First-principles data

Task: estimate the DFT-HSE06 result for Re on the Ti site in melt-quenched amorphous TiO2 (mean across sites) (remark: this method failed its lab check; a learned potential made the glass).
Answer: (3+/2+) defect level above the top of the valence band 2.14 eV, (3+/2+) defect level below the bottom of the conduction band 2.10 eV, (2+/1+) defect level above the top of the valence band 2.71 eV, (2+/1+) defect level below the bottom of the conduction band 1.54 eV, (1+/0) defect level above the top of the valence band 3.09 eV and donor ionization energy (1+/0) 1.15 eV

Task: estimate the DFT-r2SCAN result for Na3WO4F (Pnma, No. 62).
Answer: square root of the a-axis mean-square displacement of Na at 298 K 0.130 angstrom, RMS atomic displacement (Na, b axis, 298 K) 0.125 angstrom, square root of the c-axis mean-square displacement (MSD) of Na at 298 K 0.121 angstrom, square root of the a-axis mean-square displacement of W at 298 K 0.107 angstrom, RMS atomic displacement (W, b axis, 298 K) 0.096 angstrom and square root of the c-axis mean-square displacement (MSD) of W at 298 K 0.089 angstrom